Simulation summary

compound; symmetry; functional; remark; result
MnFeCo2Ni6; P21/m; MEAM (force field); -; "unit cell volume 224.6 Å³; number of atoms in the cell 20; volume per atom 11.23 Å³"
tetragonal AgCu3I4; I-42m; r2SCAN; -; unit cell volume (Z = 2) 466.9 Å³
A15 Nb3In; -; SevenNet-l3i5 (machine-learned potential); -; unit cell volume (8 atoms) 152.3 Å³
monoclinic Hg6SeTe5; P2/m; PET-OMAD-S (machine-learned potential); -; cell volume V (12 atoms) 319.1 Å³
monoclinic InSc3O6; Pm; rev-vdW-DF2; -; "volume of the conventional unit cell 126.8 Å³; number of atoms in the cell 10"
ferroelectric LiTaO3; -; r2SCAN; doubtful: the cell isn't fully relaxed; unit cell volume (hexagonal axes, Z = 6) 316.1 Å³
TiGeO4; Cmmm; LAK; -; "cell volume V (Z = 2) 121.0 Å³; volume per atom 10.08 Å³"
orthorhombic NiTeO4; Imma; PBEsol; not the ground state; "unit cell volume (24 atoms) 309.9 Å³; volume per atom 12.91 Å³"
TiVGe2; Pmm2; PBE; -; "unit cell volume 61.61 Å³; number of atoms in the cell 4"
monoclinic Te2I; C2/m; rev-vdW-DF2; -; "unit cell volume 456.4 Å³; number of formula units Z 4"
rhombohedral Ba6Pd5O15; R32; SevenNet-0 (machine-learned potential); -; "conventional cell volume (hexagonal axes, Z = 3) 1260 Å³; volume per atom 16.16 Å³"
trigonal CaMg2P2; P-3m1; PBEsol; -; unit cell volume (Z = 1) 105.8 Å³
Cd3S2Se; Fdd2; r2SCAN; -; "unit-cell volume (96 atoms) 2542 Å³; volume per atom 26.48 Å³"
orthorhombic CrPtNi6; Fmmm; r2SCAN; -; "unit cell volume 371.6 Å³; number of atoms in the cell 32; volume per atom 11.61 Å³"
orthorhombic CaMnAlO4; Pnma; r2SCAN+U; -; "volume of the conventional unit cell (Z = 4) 282.5 Å³; volume per atom 10.09 Å³"
orthorhombic Al3Ga5N8; Pmm2; rev-vdW-DF2; -; "unit-cell volume 210.1 Å³; number of formula units Z 1; volume per atom 13.13 Å³"
monoclinic C13H15NO4S; P2_1; r2SCAN+rVV10; -; "unit cell volume (68 atoms) 631.7 Å³; volume per atom 9.290 Å³"
orthorhombic ZrTa2C3; Immm; WC; -; "cell volume 138.4 Å³; number of atoms in the cell 12; volume per atom 11.53 Å³"
orthorhombic Rb2AgAs; Cmcm; r2SCAN+rVV10; -; unit cell volume (16 atoms) 512.8 Å³
tetragonal Pb6CdSe7; I4/mmm; r2SCAN+rVV10; -; "volume of the conventional unit cell 788.4 Å³; number of atoms in the cell 28; volume per atom 28.16 Å³"
orthorhombic Ba2YInTe5; Cmc2_1; r2SCAN+rVV10; -; volume of the unit cell (36 atoms) 1304 Å³
tetragonal LiOH; P4/nmm; optB86b-vdW; -; "conventional cell volume (Z = 2) 53.34 Å³; volume per atom 8.890 Å³"
tetragonal Cu2NiIn; P4/nmm; HSE06; -; "unit cell volume 109.6 Å³; number of formula units Z 2; volume per atom 13.70 Å³"
cubic CsNbF3; Pm-3m; r2SCAN; -; cell volume (Z = 1) 87.90 Å³